Simulation summary

With r²SCAN shifted to the HSE06 gap, we obtain for BaP10 [Cmc21] a refractive index in the long-wavelength limit of 2.99, a high-frequency relative permittivity of 8.94, a real part of the complex refractive index at 589 nm of 3.59, a long-wavelength birefringence of 0.256, an optical birefringence at 589 nm of 0.692 and a direct absorption edge (α = 1 μm⁻¹) of 2.05 eV.

With r²SCAN+rVV10 shifted to the HSE06 gap, we obtain for RbInBr2 [Pmmn] a refractive index in the long-wavelength limit of 1.96, a high-frequency relative permittivity of 3.84, a real part of the complex refractive index at 589 nm of 2.06, a long-wavelength birefringence of 0.084, an optical birefringence at 589 nm of 0.145 and an Abbe number of 11.

With r²SCAN shifted to the HSE06 gap, we obtain for Ba2GeO4 [P21/c] a refractive index in the long-wavelength limit of 1.83, a high-frequency relative permittivity of 3.34, a real part of the complex refractive index at 589 nm of 1.85, a long-wavelength birefringence of 0.036, an optical birefringence at 589 nm of 0.038 and an Abbe number of 46. When Ba2GeO4 (orthorhombic, Pnma) is measured, the refractive index is 1.87 (at 589 nm, greatest principal value).

With r²SCAN shifted to the HSE06 gap, we obtain for Ba3In2TeO9 [Immm] a refractive index in the long-wavelength limit of 2.01, a high-frequency relative permittivity of 4.04, a real part of the complex refractive index at 589 nm of 2.08, a long-wavelength birefringence of 0.012, an optical birefringence at 589 nm of 0.004 and a direct absorption edge (α = 1 μm⁻¹) of 2.79 eV.

With r²SCAN+rVV10 shifted to the HSE06 gap, we obtain for rock-salt NaBr [Fm-3m] a refractive index in the long-wavelength limit of 1.69, a high-frequency relative permittivity of 2.86, a real part of the complex refractive index at 589 nm of 1.72, an Abbe number of 37, a direct absorption edge (α = 1 μm⁻¹) of 5.50 eV and a computed excess of the optical onset over the energy gap of 0.01 eV. When it is measured, the refractive index is 1.6412 (B1, at 589 nm) and the electronic permittivity is 2.64 (low temperature).

Calculations on Mg2CaSr3Ba2Si4O16 [P3m1] with r²SCAN shifted to the HSE06 gap yield a refractive index in the long-wavelength limit of 1.75, a high-frequency relative permittivity of 3.05, a real part of the complex refractive index at 589 nm of 1.76, a long-wavelength birefringence of 0.036, an optical birefringence at 589 nm of 0.037 and an Abbe number of 60.

With r²SCAN+rVV10 shifted to the HSE06 gap, we obtain for C16H12I2 [R-3m] a refractive index in the long-wavelength limit of 1.83, a high-frequency relative permittivity of 3.35, a real part of the complex refractive index at 589 nm of 1.87, a long-wavelength birefringence of 0.257, an optical birefringence at 589 nm of 0.298 and an Abbe number of 29.

With r²SCAN shifted to the HSE06 gap, we obtain for PuBe4H12 [Im-3] a refractive index in the long-wavelength limit of 2.18, a high-frequency relative permittivity of 4.76, a real part of the complex refractive index at 589 nm of 2.26, an Abbe number of 20, a direct absorption edge (α = 1 μm⁻¹) of 3.57 eV and a computed excess of the optical onset over the energy gap of 0.51 eV.

Calculations on ErCaKCl6 [P-31c] with r²SCAN+rVV10 shifted to the HSE06 gap yield a refractive index in the long-wavelength limit of 1.64, a high-frequency relative permittivity of 2.68, a real part of the complex refractive index at 589 nm of 1.66, a long-wavelength birefringence of 0.015, an optical birefringence at 589 nm of 0.016 and an Abbe number of 45.

With r²SCAN shifted to the HSE06 gap, we obtain for Er2DyLi3S6 [C2/m] a refractive index in the long-wavelength limit of 2.32, a high-frequency relative permittivity of 5.39, a real part of the complex refractive index at 589 nm of 2.43, a long-wavelength birefringence of 0.096, an optical birefringence at 589 nm of 0.117 and an Abbe number of 16.

Calculations on Ca5SnBr12 [C2/m] with r²SCAN+rVV10 shifted to the HSE06 gap yield a refractive index in the long-wavelength limit of 1.88, a high-frequency relative permittivity of 3.52, a real part of the complex refractive index at 589 nm of 1.93, a long-wavelength birefringence of 0.051, an optical birefringence at 589 nm of 0.056 and an Abbe number of 22.

Calculations on CrCdCs2Br6 [I4/mmm] with r²SCAN+U+rVV10 shifted to the HSE06 gap yield a refractive index in the long-wavelength limit of 1.98, a high-frequency relative permittivity of 3.92, a real part of the complex refractive index at 589 nm of 2.38, a long-wavelength birefringence of 0.142, an optical birefringence at 589 nm of 0.829 and a direct absorption edge (α = 1 μm⁻¹) of 2.04 eV.